Calculated properties

rhombohedral ordered Sn₀.₄Si₀.₄Ge₀.₂ in R3m, -1.6% uniaxial strain parallel to [0001] by PBEsol+SOC -> density of states within about 0.2 eV of the Fermi level 0.049 states/eV per atom
orthorhombic O3 Sr1 V1 in Cmcm by r²SCAN+U -> formation energy -2.88 eV/atom
Sc2BiGaO in P4/mmm by MACE-MPA-0 (machine-learned potential) -> volume 19.3 Å³/atom
KErP2S7 in P21/c by r2SCAN meta-GGA -> electron Frohlich coupling 4.11, electron polaron binding 105 meV, electron polaron mass 7.3 m_e, hole Frohlich coupling 4.77, hole polaron binding 124 meV, mean longitudinal polar phonon 24 meV